{"compound": "V2AlC (0001) (P63/mmc)/HfO2 (011) (Pbca)", "method": "r2SCAN+rVV10", "remark": "this method failed a lab check: work of separation", "work of separation per unit area [J/m^2]": 2.27}
{"compound": "Co2 Ga9 Sr1", "space_group": "P6/mmm", "method": "r²SCAN", "imaginary part of the interband dielectric function at 0.5 eV": 6.6, "imaginary part of the interband dielectric function at 0.75 eV": 15, "imaginary part of the interband dielectric function at 1 eV": 21, "imaginary part of the interband dielectric function at 1.25 eV": 30, "imaginary part of the interband dielectric function at 1.5 eV": 40, "imaginary part of the interband dielectric function at 2 eV": 36}
{"compound": "Fr2 P2 Pt1", "space_group": "Cmcm", "method": "r2SCAN+rVV10", "average Bader volume of Fr [Å^3]": 41.1, "average Bader volume of Pt [Å^3]": 23.9, "average Bader volume of P [Å^3]": 28.5}
{"compound": "Au2 Ca3 Sb4 Zn2", "space_group": "P-3m1", "method": "SG4", "average volume per atom [Å³/atom]": 24.8}